First-principles data

Crystal & Space group & Case & Theory & Exciton binding energy (lowest direct state) [eV] \\
\hline
SrO2 & Immm & at 2.5 GPa & HSE06+BSE & 1.976 \\